Computed values

## hexagonal C$_2$Nb (space group P6/mmm, No. 191)
PET-MAD-S 1.6 (machine-learned potential) results
remark: doubtful: it relaxed to a cell whose proportions differ from the given one's by over 8%
cell volume (3 atoms): 25.84 Å³

## half-Heusler AuMnSn
DFT-r2SCAN results
cell volume (12 atoms): 255.4 Å³
volume per atom: 21.28 Å³

## cubic LaO$_2$ (space group Fm-3m, No. 225)
HSEsol results
cell volume: 182.0 Å³
number of atoms in the cell: 12
volume per atom: 15.17 Å³

## BaSr2In3Sn3H3 (space group R3)
MACE-MPA-0 (machine-learned potential) results
cell volume (hexagonal axes): 900.4 Å³
number of atoms in the cell: 36
volume per atom: 25.01 Å³

## monoclinic ordered MgBr$_{0.5}$I$_{1.5}$ (space group Pm, No. 6)
rVV10 results
cell volume (6 atoms): 197.5 Å³

## MoWTl2O8 (space group Cmmm)
PET-OMat-S (machine-learned potential) results
cell volume: 329.4 Å³
number of formula units Z: 2

## pyrophanite (MnO$_3$Ti) (space group R-3, No. 148)
revPBE results
cell volume (hexagonal axes, Z = 6): 335.7 Å³

## hexagonal CNNbV (space group P-6m2, No. 187)
PET-OMAD-S (machine-learned potential) results
cell volume (4 atoms): 45.67 Å³
volume per atom: 11.42 Å³

## monoclinic O$_9$Si$_4$Sr (space group P2$_1$, No. 4)
PBE0 results
cell volume: 398.7 Å³
number of atoms in the cell: 28

## alpha-F$_2$Pb
PET-MAD-S 1.6 (machine-learned potential) results
cell volume: 193.0 Å³
number of formula units Z: 4

## tetragonal MnSb$_2$Tb (space group P4/nmm, No. 129)
DFT-r2SCAN results
remark: doubtful: the cell isn't fully relaxed
cell volume (Z = 2): 197.6 Å³

## zinc-blende GaSb (space group F-43m)
DFT-PBEsol results
cell volume: 228.7 Å³
number of atoms in the cell: 8
volume per atom: 28.59 Å³

## tetragonal O$_2$Si (space group I4$_1$/amd, No. 141)
DFT-PBEsol results
cell volume: 105.1 Å³
number of atoms in the cell: 12

## cubic Be$_2$PtRu (space group Fm-3m, No. 225)
DFT-r2SCAN results
cell volume (Z = 4): 174.6 Å³
volume per atom: 10.91 Å³

## β-GaSe (space group P6$_3$/mmc, No. 194)
r²SCAN+D3(BJ) results
cell volume: 196.5 Å³
number of formula units Z: 4
volume per atom: 24.57 Å³

## monoclinic Ca$_2$CoNi$_3$ (space group C2/m, No. 12)
PET-OMat-S (machine-learned potential) results
cell volume: 184.8 Å³
number of atoms in the cell: 12
volume per atom: 15.40 Å³

## orthorhombic IrSi$_2$Zr (space group Pmn2$_1$, No. 31)
PET-MAD-S 1.6 (machine-learned potential) results
cell volume: 123.0 Å³
number of atoms in the cell: 8
volume per atom: 15.38 Å³

## YMoN3 (space group Pmc21)
PET-OMat-S+D3(BJ) (machine-learned potential) results
cell volume (10 atoms): 128.1 Å³

## BaZnSi2 (space group Pnma)
DFT-r2SCAN results
cell volume (Z = 8): 721.3 Å³

## trigonal Al$_5$GaP$_6$ (space group P3m1, No. 156)
DFT-PBEsol results
cell volume (12 atoms): 244.9 Å³

## HfFe6Zn6 (space group Immm)
DFT-r2SCAN results
cell volume: 352.0 Å³
number of atoms in the cell: 26

## orthorhombic Ag$_5$LaTe$_4$ (space group Immm, No. 71)
r²SCAN+rVV10 results
cell volume (20 atoms): 553.0 Å³

## orthorhombic ordered YZrIr$_2$Al$_{0.5}$Ga$_{0.5}$ (space group C222, No. 21)
DFT-HSE06 results
cell volume: 394.1 Å³
number of atoms in the cell: 20

## cubic ordered TiGa$_{0.5}$Al$_{0.5}$ (space group Fm-3m, No. 225)
DFT (LDA) results
cell volume (16 atoms): 240.5 Å³
volume per atom: 15.03 Å³

## tetragonal NiPdSn$_2$ (space group P4mm, No. 99)
DFT-PBEsol results
cell volume: 70.10 Å³
number of atoms in the cell: 4

## tetragonal O$_6$Sc$_2$Te (space group P4$_2$/mnm, No. 136)
DFT-r2SCAN results
cell volume: 212.4 Å³
number of formula units Z: 2

## monoclinic CoMnS$_2$Te$_2$ (space group Pm, No. 6)
DFT-PBE results
cell volume: 112.1 Å³
number of formula units Z: 1

## trigonal Ba$_9$O$_{24}$P$_4$V$_2$ (space group P-3m1, No. 164)
DFT-r2SCAN results
cell volume: 589.3 Å³
number of formula units Z: 1

## hexagonal Al$_3$CuIn$_2$Y$_3$ (space group P-62m, No. 189)
MS0 results
cell volume: 195.2 Å³
number of atoms in the cell: 9

## rhombohedral NSiVZr (space group R3m, No. 160)
DFT (LDA) results
cell volume (hexagonal axes): 154.8 Å³
number of atoms in the cell: 12
volume per atom: 12.90 Å³

## trigonal Co$_2$H$_6$Sr (space group P-31m, No. 162)
DFT-r2SCAN results
cell volume (Z = 1): 81.99 Å³

## trigonal Cu$_2$InLaO$_4$ (space group P-3m1, No. 164)
MACE-MPA-0 (machine-learned potential) results
cell volume: 132.5 Å³
number of atoms in the cell: 8